Simulation summary

Calculations on rhombohedral Ca<sub>2</sub>Pd<sub>3</sub>Cu in R-3m (constrained to the Ca<sub>2</sub>Pd<sub>3</sub>Ag lattice) with r2SCAN yield a ρλ along the c-axis of 14.48 10⁻¹⁶ Ω m².

Calculations on SrCa3Sn12 in P4/mmm with r2SCAN yield an average volume per atom of 27.1 Å³/atom.

With r2SCAN, we obtain for tetragonal Fe<sub>3</sub>CoMnNi in P4mm (+1.6% biaxial strain parallel to (001)) a magnetic moment of 2.33 μB/atom.

With r2SCAN with HSE06 band edges, we obtain for a Zn vacancy (V<sub>Zn</sub>) in cation-ordered wurtzite Zn<sub>3</sub>WN<sub>4</sub> (2a site (0, 0.17, 0), in equilibrium with the host's decomposition products) (remark: further charges may be stable) a formation energy (E<sub>F</sub> = E<sub>g</sub>/2) of 2.89 eV.

Calculations on tetragonal Cu<sub>2</sub>InAlS<sub>4</sub> in I-4 with r2SCAN (remark: signs depend on the cell's orientation) yield a second-order nonlinear coefficient d<sub>31</sub> of -15.4 pm/V and a second-order nonlinear coefficient d<sub>14</sub> of 2.22 pm/V.

With r2SCAN+rVV10, we obtain for Ba4AsSBr2 in P2/m a ħω_p of 2.84 eV, a Fermi velocity v<sub>F</sub> (rms) of 5.97 ×10⁵ m/s, a ρ·λ of 36.7 ×10⁻¹⁶ Ω m², a lowest plasma frequency ω<sub>p</sub> of 2.80 eV, an ω<sub>p</sub>,max of 2.86 eV and a ρλ along the most favorable axis of 36.0 ×10⁻¹⁶ Ω m².

Calculations on trigonal SrMn<sub>2</sub>O<sub>6</sub> in P-31m with r2SCAN+U yield a bulk modulus B of 104 GPa.

Calculations on the (100) surface of MgSbSe2Br in C2/m (13.0 Å film) with HSE06 yield a surface EA of 4.22 eV.

Calculations on Li2CeCl6 in P-31m, No. 162 with r2SCAN+rVV10 yield a formation energy from the elements of -2.20 eV/atom.

Calculations on rhombohedral Zn<sub>2</sub>TeSe in R3m with AMSET without the carriers' screening of phonons (r2SCAN's bands fitted to HSE06's, with spin-orbit coupling) yield a relative contribution of polar optical phonons to hole scattering in the pure crystal at 600 K of 94 %, a p-type power factor anisotropy at 600 K (AMSET, best-axis peak over worst-axis value at the same doping) of 10.1, a p-type PF_max (AMSET, best axis, 600 K) of 10.7 μW/(cm K²), a hole conductivity σ<sub>p</sub> from AMSET (10¹⁹ holes/cm³, 600 K) of 61 S/cm and a hole drift mobility μ computed using AMSET at a carrier density of 10¹⁹ cm⁻³ and 600 K of 38 cm²/(V s).

With PBEsol, we obtain for trigonal SbGa<sub>3</sub>P<sub>4</sub> in P3m1 (remark: without LO-TO splitting) a top zone-centre optical mode of 364 cm-1.

Calculations on hexagonal YbPdTl in P-62m with r2SCAN yield a ⟨q<sub>Bader</sub>⟩(Yb) of 1.40 e, a ⟨q<sub>Bader</sub>⟩(Pd) of -1.02 e and a ⟨q<sub>Bader</sub>⟩(Tl) of -0.38 e.

With HSE06, we obtain for tetragonal SrCe<sub>3</sub>V<sub>4</sub>O<sub>16</sub> in P-4m2 a highest Ce on-site moment magnitude within atom-centered spheres of 0.70 μB.

Calculations on tetragonal TiNb<sub>2</sub>Ir<sub>9</sub> in P4/mmm with r2SCAN yield a reflectance at a wavelength of 450 nm of 64 %, a reflectance at a wavelength of 550 nm of 62 %, a reflectance at a wavelength of 633 nm of 61 % and a reflectance at a wavelength of 650 nm of 60 %.

With r2SCAN, we obtain for orthorhombic CuNiSnS<sub>4</sub> in Imma a magnitude of C<sub>Q</sub>(Ni) of 1.65 MHz, a highest NQR transition frequency for Ni of 0.872 MHz, a V<sub>zz</sub>(Sn) of -4.79 ×10²¹ V/m² and an electric field gradient asymmetry η at the tin nucleus of 0.05.

Calculations on AlB2-type NbB<sub>2</sub> (+1.2% biaxial strain parallel to (10-10)) with WC yield a DOS within ~0.2 eV of E<sub>F</sub> of 0.366 states/eV per atom and a Fermi-surface average of v<sub>F</sub> of 7.842 10⁵ m/s.

With r2SCAN+rVV10 with HSE06 band edges, we obtain for LaAlO<sub>3</sub>(11−20) covered by Ru(0001) an n-SBH of 1.79 eV.

With r2SCAN+rVV10, we obtain for monoclinic C<sub>16</sub>H<sub>17</sub>ClO<sub>6</sub> in C2 a nearest-neighbour bond length d(H–O) of 0.97 Å, a nearest-neighbour bond length d(C–H) of 1.08 Å, a nearest-neighbour bond length d(C–O) of 1.21 Å, a nearest-neighbour C–C distance of 1.33 Å and a nearest-neighbour bond length d(C–Cl) of 1.83 Å.

Calculations on Cu2ZnCdV2O8 in C2/m with LDA (remark: doubtful) yield a hole effective mass (harmonic mean over directions) of 2.539 mₑ.

With r2SCAN+SOC, we obtain for rhombohedral Fe<sub>3</sub>Co<sub>2</sub>Ga<sub>3</sub> in R3m a spin magnetization μ₀M of 1.20 T.

With r2SCAN, we obtain for a Rh contact on AlGaN<sub>2</sub>(000-1) an interface energy E<sub>int</sub> of 0.93 J/m².

With r2SCAN, we obtain for rhombohedral Sn<sub>3</sub>WO<sub>6</sub> in R-3 a magnetic moment of 0.00 μB/atom.

Calculations on a Te antisite on the S site (Te<sub>S</sub>) in rhombohedral Sb<sub>2</sub>Te<sub>2</sub>S in R-3m (optimal growth conditions for forming the defect) with r2SCAN+rVV10 with HSE06 band edges yield a defect formation energy at the valence band maximum (q = 0) of 0.30 eV.

Calculations on rhombohedral BiCuP<sub>2</sub>Te<sub>6</sub> in R-3 (gap: HSE06, wavelength: 589, thickness: 500) with r2SCAN+rVV10 with independent particles and HSE06's gap yield a difference in optical absorption threshold between polarizations of 0.25 eV, an optical absorption coefficient α at 589 nm of 25.74 per μm, a theoretical maximum solar cell efficiency for a film 500 nm thick of 24.7 % and a high-frequency dielectric constant ε<sub>∞</sub> in the independent-particle approximation of 14.28.

With HSE06, we obtain for triclinic C<sub>28</sub>H<sub>20</sub>N<sub>2</sub> in P-1 a calculated energy band gap of 2.24 eV.

Calculations on orthorhombic ScZn<sub>3</sub> in Cmcm with r2SCAN yield a resistivity–mean free path product along the worst axis of 16.5 ×10⁻¹⁶ Ω m².

With r2SCAN, we obtain for monoclinic Sr<sub>2</sub>SbO<sub>2</sub>Se<sub>2</sub> in C2/m a wavelength of the dip in reflectivity of 400 nm and a minimum reflectance of the dip of 17 %.

With r2SCAN, we obtain for orthorhombic CoSbS<sub>3</sub> in Pnma a hull distance of 36 meV per atom, a cohesive energy E<sub>c</sub> of 3.60 eV/atom, a crystal density of 4.87 g/cm^3 and a formation energy with SOC of -0.370 eV/atom.

Calculations on tetragonal Zr<sub>4</sub>RuZn<sub>3</sub> in P4/mmm with r2SCAN yield an imaginary part of the interband dielectric function at 0.5 eV of 49, an imaginary part of the interband dielectric function at 0.75 eV of 37, an imaginary part of the interband dielectric function at 1 eV of 37, an imaginary part of the interband dielectric function at 1.25 eV of 30, an imaginary part of the interband dielectric function at 1.5 eV of 29 and an imaginary part of the interband dielectric function at 2 eV of 25.

Calculations on electrons in K3Sb2(NO3)2F7 in C2/m with r2SCAN+SOC yield a maximum PF/τ at room temperature of 11 ×10¹⁰ W/(m K² s), a maximum PF/τ at 600 K of 12 ×10¹⁰ W/(m K² s) and a maximum PF/τ at 900 K of 12 ×10¹⁰ W/(m K² s).

Calculations on a self-trapped hole polaron in monoclinic Hf<sub>2</sub>TiS<sub>6</sub> in C2/m with r2SCAN+rVV10 (remark: no self-trapped carrier was found) yield an energy gain of the trapped state over the delocalized state of 0.00 eV.

With SevenNet-l3i5 (machine-learned potential), we obtain for ScPt6Ga in P4/mmm a bulk modulus B of 200 GPa.